Calculated properties

AlNSCl₃ (No. 12) | HSE06+D3 | formation energy -0.93 eV/atom
LaOsSi (No. 129) | PBE | formation energy -0.64 eV/atom
Nb₂VN₃ (No. 187) | r²SCAN | formation energy -1.28 eV/atom
Ba2TiReO6 (Fm-3m) | r2SCAN+U | formation energy -2.91 eV/atom
ZrP₃ (No. 62) | r²SCAN | formation energy -0.62 eV/atom
Ca2TiSiO6 (P21/c) | r²SCAN | formation energy -3.29 eV/atom
La₂TcO₄ (No. 139) | r2SCAN+rVV10 | formation energy -2.98 eV/atom
CsFe₂O₄ (No. 82) | r2SCAN+U | formation energy -1.49 eV/atom
K₆CaTeSe₃ (No. 186) | r2SCAN+rVV10 | formation energy -1.44 eV/atom
Pr₂Ni₁₇ (No. 194) | r²SCAN | formation energy -0.12 eV/atom
VSiAs (No. 129) | r²SCAN | formation energy -0.46 eV/atom
TlMnO(PO₄) (No. 62) | r2SCAN+U | formation energy -1.95 eV/atom
NdAuAs2 (I-4m2) | r2SCAN+rVV10 | formation energy -0.80 eV/atom
Na₄Li(CN)(CN₂)₂ (No. 107) | r²SCAN | formation energy -0.55 eV/atom
KHCl₂ (No. 58) | r²SCAN | formation energy -1.42 eV/atom
Li₈I₇Cl (No. 225) | r²SCAN | formation energy -1.55 eV/atom